DFT results

Calculations on C$_{13}$H$_{18}$BrNO$_2$ (P2$_1$, no. 4) with r²SCAN with spin–orbit coupling yield a magnitude of the valence-band spin splitting of 0.00 meV and an energy separation of the spin-split conduction bands of 0.00 meV. Calculations on Li$_2$Pd(OH)$_6$·2H$_2$O (P2$_1$/c, no. 14) with r²SCAN with spin–orbit coupling yield a magnitude of the valence-band spin splitting of 0.00 meV, a k-linear spin-splitting coefficient of the valence band of 0.00 eV Å, an energy separation of the spin-split conduction bands of 0.00 meV and a spin-splitting strength α in the conduction band of 0.00 eV Å. Calculations on C14H10O2 (P-1) with r²SCAN with spin–orbit coupling yield a magnitude of the valence-band spin splitting of 0.00 meV, a k-linear spin-splitting coefficient of the valence band of 0.00 eV Å, an energy separation of the spin-split conduction bands of 0.00 meV and a spin-splitting strength α in the conduction band of 0.00 eV Å. Calculations on RbCdCl$_3$ (rubidium cadmium trichloride) (Pnma, no. 62) with r²SCAN with spin–orbit coupling yield a magnitude of the valence-band spin splitting of 0.00 meV, a k-linear spin-splitting coefficient of the valence band of 0.00 eV Å, an energy separation of the spin-split conduction bands of 0.00 meV and a spin-splitting strength α in the conduction band of 0.00 eV Å. With r²SCAN with spin–orbit coupling, we obtain for MgSe (magnesium selenide) (P6$_3$/m, no. 176) a magnitude of the valence-band spin splitting of 0.00 meV, a k-linear spin-splitting coefficient of the valence band of 0.00 eV Å, an energy separation of the spin-split conduction bands of 0.00 meV and a spin-splitting strength α in the conduction band of 0.00 eV Å. Calculations on Ba$_2$SiSe$_4$ (Pnma, no. 62) with r²SCAN with spin–orbit coupling yield a magnitude of the valence-band spin splitting of 0.00 meV, a k-linear spin-splitting coefficient of the valence band of 0.00 eV Å, an energy separation of the spin-split conduction bands of 0.00 meV and a spin-splitting strength α in the conduction band of 0.00 eV Å. With r²SCAN with spin–orbit coupling, we obtain for C$_2$H$_8$N$_2$O$_7$V$_2$Zn$_2$ (P2$_1$, no. 4) a magnitude of the valence-band spin splitting of 0.00 meV and an energy separation of the spin-split conduction bands of 2 meV. With r²SCAN with spin–orbit coupling, we obtain for Cu2SO4 (C2/c) a magnitude of the valence-band spin splitting of 0.00 meV, a k-linear spin-splitting coefficient of the valence band of 0.00 eV Å, an energy separation of the spin-split conduction bands of 0.00 meV and a spin-splitting strength α in the conduction band of 0.00 eV Å. With r²SCAN with spin–orbit coupling, we obtain for ZrSe$_2$ (zirconium(IV) selenide) (I4/m, no. 87) a magnitude of the valence-band spin splitting of 0.00 meV, a k-linear spin-splitting coefficient of the valence band of 0.00 eV Å, an energy separation of the spin-split conduction bands of 0.00 meV and a spin-splitting strength α in the conduction band of 0.00 eV Å. With r²SCAN with spin–orbit coupling, we obtain for SrLaCuSe3 (Pnma) a magnitude of the valence-band spin splitting of 0.00 meV, a k-linear spin-splitting coefficient of the valence band of 0.00 eV Å, an energy separation of the spin-split conduction bands of 0.00 meV and a spin-splitting strength α in the conduction band of 0.00 eV Å. Calculations on Sn$_3$HgCs$_2$S$_8$ (P2$_1$2$_1$2$_1$, no. 19) with r²SCAN with spin–orbit coupling yield a magnitude of the valence-band spin splitting of 0.00 meV and an energy separation of the spin-split conduction bands of 0.00 meV. Calculations on KY(CO$_3$)$_2$ (potassium yttrium carbonate) (C2/c, no. 15) with r²SCAN with spin–orbit coupling yield a magnitude of the valence-band spin splitting of 0.00 meV, a k-linear spin-splitting coefficient of the valence band of 0.00 eV Å, an energy separation of the spin-split conduction bands of 0.00 meV and a spin-splitting strength α in the conduction band of 0.00 eV Å. Calculations on GaBr2 (Pnna) with r²SCAN with spin–orbit coupling yield a magnitude of the valence-band spin splitting of 0.00 meV, a k-linear spin-splitting coefficient of the valence band of 0.00 eV Å, an energy separation of the spin-split conduction bands of 0.00 meV and a spin-splitting strength α in the conduction band of 0.00 eV Å. With r²SCAN with spin–orbit coupling, we obtain for MgThN2 (Pnma) a magnitude of the valence-band spin splitting of 0.00 meV, a k-linear spin-splitting coefficient of the valence band of 0.00 eV Å, an energy separation of the spin-split conduction bands of 0.00 meV and a spin-splitting strength α in the conduction band of 0.00 eV Å. Calculations on NbTl$_2$OCl$_5$ (I4mm, no. 107) with r²SCAN with spin–orbit coupling yield a magnitude of the valence-band spin splitting of 0.00 meV and an energy separation of the spin-split conduction bands of 0.00 meV. Calculations on RbK2Cu3Sb2 (R-3m) with r²SCAN with spin–orbit coupling yield a magnitude of the valence-band spin splitting of 0.00 meV, a k-linear spin-splitting coefficient of the valence band of 0.00 eV Å, an energy separation of the spin-split conduction bands of 0.00 meV and a spin-splitting strength α in the conduction band of 0.00 eV Å.